{"formula": "Mn3Fe6Co2Ni4", "sg": "P-1", "xc": "MEAM (force field)", "polycrystalline transverse sound velocity [km s⁻¹]": 2.652, "elastic Debye temperature θD [K]": 392.0}
{"formula": "Mo2SnPbO8", "sg": "P21, no. 4", "xc": "PET-OMAD-S (machine-learned potential)", "polycrystalline transverse sound velocity [km s⁻¹]": 1.647, "elastic Debye temperature θD [K]": 213.0}
{"formula": "ordered In0.5Ga0.5S", "sg": "C2/c, no. 15", "xc": "DFT-PBEsol", "polycrystalline transverse sound velocity [km s⁻¹]": 1.560, "elastic Debye temperature θD [K]": 181.6}
{"formula": "MgHfNiPd", "sg": "Cmm2", "xc": "SevenNet-l3i5 (machine-learned potential)", "polycrystalline transverse sound velocity [km s⁻¹]": 1.795, "elastic Debye temperature θD [K]": 233.1}